According to r²SCAN, the (221) surface of SrCaNi2H6 (space group Fm-3m) (no spin) has a work function of 2.44 eV.

At the r²SCAN level, the (100) inverse perovskite Sc₃InN surface (Sc₂N-terminated, with ScIn beneath) shows a work function of 3.31 eV.